* ZnSc2Zr (space group P4/mmm): WC cell volume 81.39 Å³, number of formula units Z 1
* tetragonal fluorine (F) (space group I4/m, tetragonal): r²SCAN+D3(BJ) (remark: doubtful: two programs disagree under rVV10) volume of the unit cell (16 atoms) 252.8 Å³
* ZrIrBe (space group P-62m): r²SCAN cell volume 129.8 Å³, number of formula units Z 3
* MgCu2SnTe4 (space group I-42m): GGA-PBEsol unit cell volume 469.8 Å³, number of atoms in the cell 16, volume per atom 29.36 Å³
* trigonal Cd2MgSe2Te (space group P3m1, trigonal): GGA-PBEsol unit-cell volume (Z = 1) 178.2 Å³
* Ba3RaF8 (space group Pm-3m): r²SCAN+D3(BJ) unit-cell volume 241.2 Å³, number of formula units Z 1
* SiSn (space group I-4): GFN1-xTB (tight binding) cell volume 535.3 Å³, number of atoms in the cell 20
* orthorhombic BGaPSb (space group I212121, orthorhombic): r²SCAN cell volume (Z = 4) 302.8 Å³
* monoclinic disodium cyanamide (Na2CN2) (space group C2/m, monoclinic): GGA-PBEsol cell volume V 128.3 Å³, number of formula units Z 2
* orthorhombic F4NiV (space group P21212, orthorhombic): r²SCAN+U cell volume (12 atoms) 139.1 Å³
* orthorhombic AgPb8Pd (space group C222, orthorhombic): PET-OMAD-S (machine-learned potential) unit cell volume 556.7 Å³, number of formula units Z 2, volume per atom 27.84 Å³
* triclinic CuFe2LiS4 (space group P-1, triclinic): r²SCAN unit cell volume 294.7 Å³, number of formula units Z 2